compound  symmetry  case  theory  remark  result  measured
CuCoSnSe4  Imma  under biaxial strain of +1% in the (001) plane  HSE06  -  calculated minimum vertical band gap 0.788 eV; strain-induced change in total energy 1.465 meV atom⁻¹; direction-averaged in-plane stress σip (positive for tension) 1.109 GPa  -
ordered WTe0.25S1.75  R3m  -  HSE06  -  calculated minimum vertical band gap 2.123 eV  -
AgCuCdSnSeS3  P1  under biaxial strain of -1.5% in the (010) plane  HSE06  -  calculated minimum vertical band gap 1.131 eV; strain-induced change in total energy 2.511 meV atom⁻¹; direction-averaged in-plane stress σip (positive for tension) -1.108 GPa  -
NaP3O8  C2/m  -  HSE06  -  calculated minimum vertical band gap 6.989 eV; optical transition energy (median) 15.48 eV  -
3R-WS2  R3m  -  HLE17  -  calculated minimum vertical band gap 1.744 eV  smallest direct gap 2.06 eV (3R, 77 K, A exciton transition energy, exciton binding not added)
ordered NaBeAs0.25P0.75  I4mm  at 9 gigapascals  HSEsol  -  calculated minimum vertical band gap 2.189 eV  -
BaCaGe (100)  Pnma  t_film = 4.2 Å  PBEsol  -  calculated minimum vertical band gap 0.261 eV  -
gamma-PbGe4O9  -  [100] axis strained by +3.6%, remaining dimensions unchanged  GW (G0W0 from r2SCAN)  -  calculated minimum vertical band gap 5.417 eV  -
KLi2SbSe4 (100)  I-42m  t_film = 10.5 Å  LDA  -  calculated minimum vertical band gap 1.524 eV  -
Ag2ZnSiS4  Pc  -3% uniaxial strain along [001]  HISS  -  calculated minimum vertical band gap 3.705 eV; strain-induced change in total energy 3.473 meV atom⁻¹; uniaxial normal stress (compression negative) -1.727 GPa  unstrained Ag2ZnSiS4 (Pc): optical gap 3.28 eV
YbZnSbF  P4/nmm  -  HSE06  4f levels left out  calculated minimum vertical band gap 1.054 eV  -
Pb2HfOS3  Immm  -  HSE06  -  calculated minimum vertical band gap 1.878 eV  -